First-principles data

Crystal & Space group & System & Functional & Result \\
\hline
orthorhombic Ba$_{5}$In$_{4}$Te$_{4}$S$_{7}$ & Imm2, No. 44 & neutral In-site vacancy, site 4d at 0 0.3 0.63, In-rich & r2SCAN+rVV10 & unrelaxed formation energy 4.72 eV \\
tetragonal MgCoF$_{4}$ & I4$_{1}$md, No. 109 & - & r2SCAN+U & net magnetic moment 0.00 μB per atom \\